First-principles data

ordered Cd0.5Zn0.5AsP [C222_1]; r²SCAN; density 4.93 g/cm^3; formation energy ΔE_cp relative to the most competing phases 64 meV/atom; cohesive energy 2.69 eV/atom
Ba2CoRhO6 [I4/mmm]; r²SCAN+U; Ba 5p electron count per atom (filled states) 5.9; occupied Ba 5p band centre relative to E_F -10.82 eV; Co 3d electron count per atom (filled states) 6.9; occupied Co 3d band centre relative to E_F -5.07 eV; Rh 4d electron count per atom (filled states) 6.7; occupied Rh 4d band centre relative to E_F -4.44 eV
Cs5UO6 [C2/m]; r²SCAN; total DOS at the Fermi energy calculated with SOC 0.32 per eV per atom
SnGe2SiS8 [P2]; HSE; density 2.998 g/cm^3; average nearest-neighbor distance 2.199 Å; unit-cell parameter a 5.747 Å; unit cell dimension b 9.165 Å; cell length c 5.768 Å; β (conventional cell) 90.00 deg